First-principles data

tetragonal YAgSe₂ (space group P4̄2₁m, #113)
functional: r2SCAN meta-GGA
isochoric heat capacity (50 K): 44.8 J/(mol K)
isochoric heat capacity (100 K): 76.8 J/(mol K)
isochoric heat capacity (200 K): 92.8 J/(mol K)
isochoric heat capacity (298 K): 96.4 J/(mol K)
isochoric heat capacity (600 K): 98.8 J/(mol K)
isochoric heat capacity (1000 K): 99.6 J/(mol K)

trigonal Cd(OH)₂ (space group P3̄m1, #164)
functional: r2SCAN+rVV10
isochoric heat capacity (50 K): 15.5 J/(mol K)
isochoric heat capacity (100 K): 35.5 J/(mol K)
isochoric heat capacity (200 K): 66.5 J/(mol K)
isochoric heat capacity (298 K): 82.0 J/(mol K)
isochoric heat capacity (600 K): 99.5 J/(mol K)
isochoric heat capacity (1000 K): 107.0 J/(mol K)

ScHf4N5 (space group I4/m)
functional: r2SCAN meta-GGA
isochoric heat capacity (50 K): 35 J/(mol K)
isochoric heat capacity (100 K): 87 J/(mol K)
isochoric heat capacity (200 K): 157 J/(mol K)
isochoric heat capacity (298 K): 196 J/(mol K)
isochoric heat capacity (600 K): 234 J/(mol K)
isochoric heat capacity (1000 K): 243 J/(mol K)

MoSi2-type Zr₂Pd (space group I4/mmm, #139)
functional: r2SCAN meta-GGA
isochoric heat capacity (50 K): 29.7 J/(mol K)
isochoric heat capacity (100 K): 54.9 J/(mol K)
isochoric heat capacity (200 K): 68.7 J/(mol K)
isochoric heat capacity (298 K): 72.0 J/(mol K)
isochoric heat capacity (600 K): 74.1 J/(mol K)
isochoric heat capacity (1000 K): 74.7 J/(mol K)

MnV3S8 (space group P63mc)
functional: r2SCAN meta-GGA
isochoric heat capacity (50 K): 44 J/(mol K)
isochoric heat capacity (100 K): 136 J/(mol K)
isochoric heat capacity (200 K): 234 J/(mol K)
isochoric heat capacity (298 K): 266 J/(mol K)
isochoric heat capacity (600 K): 290 J/(mol K)
isochoric heat capacity (1000 K): 296 J/(mol K)

orthorhombic Ba₆Mg₇H₂₆ (space group Immm, #71)
functional: r2SCAN meta-GGA
isochoric heat capacity (50 K): 117 J/(mol K)
isochoric heat capacity (100 K): 222 J/(mol K)
isochoric heat capacity (200 K): 363 J/(mol K)
isochoric heat capacity (298 K): 499 J/(mol K)
isochoric heat capacity (600 K): 768 J/(mol K)
isochoric heat capacity (1000 K): 885 J/(mol K)

cubic Ag₃AuTe₂ (space group I4₁32, #214)
functional: r2SCAN meta-GGA
isochoric heat capacity (50 K): 101.4 J/(mol K)
isochoric heat capacity (100 K): 132.6 J/(mol K)
isochoric heat capacity (200 K): 145.2 J/(mol K)
isochoric heat capacity (298 K): 147.6 J/(mol K)
isochoric heat capacity (600 K): 149.4 J/(mol K)
isochoric heat capacity (1000 K): 149.4 J/(mol K)

BiFeIn2O6 (space group R3)
functional: r2SCAN+U
isochoric heat capacity (50 K): 37 J/(mol K)
isochoric heat capacity (100 K): 94 J/(mol K)
isochoric heat capacity (200 K): 170 J/(mol K)
isochoric heat capacity (298 K): 205 J/(mol K)
isochoric heat capacity (600 K): 237 J/(mol K)
isochoric heat capacity (1000 K): 245 J/(mol K)

cubic Zn₄B₆O₁₂Se (space group I4̄3m, #217)
functional: r2SCAN meta-GGA
isochoric heat capacity (50 K): 37 J/(mol K)
isochoric heat capacity (100 K): 115 J/(mol K)
isochoric heat capacity (200 K): 237 J/(mol K)
isochoric heat capacity (298 K): 331 J/(mol K)
isochoric heat capacity (600 K): 478 J/(mol K)
isochoric heat capacity (1000 K): 536 J/(mol K)

HfTiSi2O8 (space group I-4m2)
functional: r2SCAN meta-GGA
isochoric heat capacity (50 K): 16 J/(mol K)
isochoric heat capacity (100 K): 66 J/(mol K)
isochoric heat capacity (200 K): 150 J/(mol K)
isochoric heat capacity (298 K): 198 J/(mol K)
isochoric heat capacity (600 K): 262 J/(mol K)
isochoric heat capacity (1000 K): 284 J/(mol K)

orthorhombic K₂CuNbS₄ (space group Fddd, #70)
functional: r2SCAN+rVV10
isochoric heat capacity (50 K): 68.8 J/(mol K)
isochoric heat capacity (100 K): 123.2 J/(mol K)
isochoric heat capacity (200 K): 167.2 J/(mol K)
isochoric heat capacity (298 K): 182.4 J/(mol K)
isochoric heat capacity (600 K): 195.2 J/(mol K)
isochoric heat capacity (1000 K): 197.6 J/(mol K)

tetragonal MgZnGeO₄ (space group P4₁22, #91)
functional: r2SCAN meta-GGA
isochoric heat capacity (50 K): 11.2 J/(mol K)
isochoric heat capacity (100 K): 43.4 J/(mol K)
isochoric heat capacity (200 K): 98.7 J/(mol K)
isochoric heat capacity (298 K): 128.8 J/(mol K)
isochoric heat capacity (600 K): 160.3 J/(mol K)
isochoric heat capacity (1000 K): 169.4 J/(mol K)

cubic Ti₆Ni₇Al₁₆ (space group Fm3̄m, #225)
functional: r2SCAN meta-GGA
isochoric heat capacity (50 K): 78 J/(mol K)
isochoric heat capacity (100 K): 287 J/(mol K)
isochoric heat capacity (200 K): 539 J/(mol K)
isochoric heat capacity (298 K): 629 J/(mol K)
isochoric heat capacity (600 K): 699 J/(mol K)
isochoric heat capacity (1000 K): 713 J/(mol K)

rhombohedral Mg₂TaMoO₆ (space group R3, #146)
functional: r2SCAN+U
isochoric heat capacity (50 K): 18 J/(mol K)
isochoric heat capacity (100 K): 64 J/(mol K)
isochoric heat capacity (200 K): 144 J/(mol K)
isochoric heat capacity (298 K): 187 J/(mol K)
isochoric heat capacity (600 K): 230 J/(mol K)
isochoric heat capacity (1000 K): 242 J/(mol K)

monoclinic MgB₁₂C₂ (space group C2/c, #15)
functional: r2SCAN meta-GGA
isochoric heat capacity (50 K): 3 J/(mol K)
isochoric heat capacity (100 K): 20 J/(mol K)
isochoric heat capacity (200 K): 84 J/(mol K)
isochoric heat capacity (298 K): 160 J/(mol K)
isochoric heat capacity (600 K): 291 J/(mol K)
isochoric heat capacity (1000 K): 340 J/(mol K)

monoclinic AgTiF₅ (space group C2/c, #15)
functional: r2SCAN meta-GGA
isochoric heat capacity (50 K): 49.0 J/(mol K)
isochoric heat capacity (100 K): 86.8 J/(mol K)
isochoric heat capacity (200 K): 128.1 J/(mol K)
isochoric heat capacity (298 K): 147.7 J/(mol K)
isochoric heat capacity (600 K): 166.6 J/(mol K)
isochoric heat capacity (1000 K): 171.5 J/(mol K)

hexagonal V₅Ge₃ (space group P6₃/mcm, #193)
functional: r2SCAN meta-GGA
isochoric heat capacity (50 K): 31.2 J/(mol K)
isochoric heat capacity (100 K): 97.6 J/(mol K)
isochoric heat capacity (200 K): 160.8 J/(mol K)
isochoric heat capacity (298 K): 180.8 J/(mol K)
isochoric heat capacity (600 K): 194.4 J/(mol K)
isochoric heat capacity (1000 K): 197.6 J/(mol K)

scheelite-type CaSeO₄
functional: r2SCAN meta-GGA
isochoric heat capacity (50 K): 15.0 J/(mol K)
isochoric heat capacity (100 K): 47.4 J/(mol K)
isochoric heat capacity (200 K): 87.6 J/(mol K)
isochoric heat capacity (298 K): 109.2 J/(mol K)
isochoric heat capacity (600 K): 135.6 J/(mol K)
isochoric heat capacity (1000 K): 144.0 J/(mol K)

orthorhombic LaOS (space group Cmce, #64)
functional: r2SCAN meta-GGA
isochoric heat capacity (50 K): 15.0 J/(mol K)
isochoric heat capacity (100 K): 36.3 J/(mol K)
isochoric heat capacity (200 K): 57.6 J/(mol K)
isochoric heat capacity (298 K): 65.7 J/(mol K)
isochoric heat capacity (600 K): 72.3 J/(mol K)
isochoric heat capacity (1000 K): 73.8 J/(mol K)

tetragonal TlPrMo₂O₈ (space group P4/nnc, #126)
functional: r2SCAN meta-GGA
isochoric heat capacity (50 K): 66 J/(mol K)
isochoric heat capacity (100 K): 128 J/(mol K)
isochoric heat capacity (200 K): 196 J/(mol K)
isochoric heat capacity (298 K): 230 J/(mol K)
isochoric heat capacity (600 K): 275 J/(mol K)
isochoric heat capacity (1000 K): 289 J/(mol K)

rhombohedral Sr₃CdIrO₆ (space group R3̄c, #167)
functional: r2SCAN meta-GGA
isochoric heat capacity (50 K): 48 J/(mol K)
isochoric heat capacity (100 K): 119 J/(mol K)
isochoric heat capacity (200 K): 198 J/(mol K)
isochoric heat capacity (298 K): 232 J/(mol K)
isochoric heat capacity (600 K): 262 J/(mol K)
isochoric heat capacity (1000 K): 270 J/(mol K)

triclinic LuMoO₄Cl (space group P1̄, #2)
functional: r2SCAN meta-GGA
isochoric heat capacity (50 K): 33.6 J/(mol K)
isochoric heat capacity (100 K): 75.6 J/(mol K)
isochoric heat capacity (200 K): 117.6 J/(mol K)
isochoric heat capacity (298 K): 137.2 J/(mol K)
isochoric heat capacity (600 K): 161.0 J/(mol K)
isochoric heat capacity (1000 K): 169.4 J/(mol K)

2-MnP₄
functional: r2SCAN meta-GGA
isochoric heat capacity (50 K): 5.0 J/(mol K)
isochoric heat capacity (100 K): 29.5 J/(mol K)
isochoric heat capacity (200 K): 77.0 J/(mol K)
isochoric heat capacity (298 K): 98.5 J/(mol K)
isochoric heat capacity (600 K): 117.5 J/(mol K)
isochoric heat capacity (1000 K): 122.0 J/(mol K)

monoclinic MoO(PO₄) (space group Cc, #9)
functional: r2SCAN+U
isochoric heat capacity (50 K): 15.4 J/(mol K)
isochoric heat capacity (100 K): 44.8 J/(mol K)
isochoric heat capacity (200 K): 87.5 J/(mol K)
isochoric heat capacity (298 K): 113.4 J/(mol K)
isochoric heat capacity (600 K): 150.5 J/(mol K)
isochoric heat capacity (1000 K): 164.5 J/(mol K)